O4ScTa (Pc)
functional: DFT (PBEsol)
unit cell volume (Z = 2): 129.0 Å³
volume per atom: 10.75 Å³

Be2SSe (Cmmm)
functional: SCAN
unit cell volume: 263.7 Å³
number of atoms in the cell: 16

N4NaZr3 (Cmmm)
functional: r2SCAN meta-GGA
unit-cell volume: 194.4 Å³
number of formula units Z: 2

Br4CaLi2 (C2/m)
functional: r²SCAN+D3(BJ)
cell volume (Z = 2): 387.0 Å³
volume per atom: 27.65 Å³

Na2S4SnZr (P2/m)
functional: BEEF-vdW
unit cell volume (Z = 1): 180.3 Å³

cubic perovskite CaO3Ti
functional: DFT (PBEsol)
volume of the unit cell (5 atoms): 56.76 Å³

GeSi7 (P-43m)
functional: PET-MAD-S 1.6 (machine-learned potential)
unit-cell volume (8 atoms): 163.7 Å³

NaCl-type SbTh
functional: r2SCAN meta-GGA
unit cell volume (8 atoms): 259.1 Å³
volume per atom: 32.39 Å³

C2KO6Pb (C2/c)
functional: r2SCAN meta-GGA
cell volume: 574.8 Å³
number of formula units Z: 4

AlGaPbSe4 (P4/nbm)
functional: r2SCAN meta-GGA
volume of the unit cell: 373.0 Å³
number of atoms in the cell: 14

AsIn2P (R3m)
functional: GFN1-xTB (tight binding)
unit cell volume (hexagonal axes, 24 atoms): 654.4 Å³
volume per atom: 27.27 Å³

AuH4I3N (P-1)
functional: r²SCAN+rVV10
cell volume V (Z = 2): 384.3 Å³

N2Se2Sr5 (C2/m)
functional: r²SCAN+rVV10
cell volume V: 469.3 Å³
number of atoms in the cell: 18

LiS2Sm (R-3m)
functional: DFT (PBEsol)
volume of the conventional unit cell (hexagonal axes): 244.3 Å³
number of formula units Z: 3

SrCaPt2Ge6 (Amm2)
functional: PET-OMat-S (machine-learned potential)
cell volume V: 415.7 Å³
number of formula units Z: 2

RhCo (P-3m1)
functional: DFT (PBE)
unit cell volume: 51.15 Å³
number of formula units Z: 2

YNiAs (P-6m2)
functional: DFT-LDA
cell volume V: 51.76 Å³
number of atoms in the cell: 3
volume per atom: 17.25 Å³

AlGa2In3N6 (Cm)
functional: r2SCAN meta-GGA
cell volume V (Z = 2): 315.6 Å³
volume per atom: 13.15 Å³

AgAsCuS4 (I-4)
functional: r2SCAN meta-GGA
volume of the unit cell (Z = 2): 316.0 Å³

GaIrNb (F-43m)
functional: r2SCAN meta-GGA
unit cell volume: 217.0 Å³
number of atoms in the cell: 12

S8Y6Zr (Fm-3m)
functional: r2SCAN meta-GGA
unit cell volume (Z = 4): 1316 Å³

Nb3O6Sc (P63/mcm)
functional: r²SCANh
cell volume V: 235.6 Å³
number of formula units Z: 2

CaBe8Cd7Ge16P32 (I-4)
functional: r²SCANh
volume of the conventional unit cell: 2555 Å³
number of formula units Z: 2
volume per atom: 19.96 Å³

Cu2ZnSnS2Te2 (Fmm2)
functional: r2SCAN meta-GGA
volume of the unit cell: 768.3 Å³
number of formula units Z: 4
volume per atom: 24.01 Å³